Simulation summary

Task: estimate the DFT (r2SCAN) result for La2Pd3PtP4 (space group P-4m2, tetragonal).
Answer: mean interband ε2 from 800 to 2500 nm 32

Task: estimate the DFT (r2SCAN) result for ZrPt6Cu5 (space group Cmmm, orthorhombic).
Answer: mean interband ε2 from 800 to 2500 nm 40